DFT results

With r2SCAN+rVV10, we obtain for monoclinic CsRbHgBr4 [P2_1/m, no. 11] (remark: has imaginary modes) a most negative phonon frequency of -18 cm⁻¹, a largest phonon frequency in the Brillouin zone of 188 cm⁻¹ and a highest long-wavelength LO phonon frequency ω_LO of 188 cm⁻¹.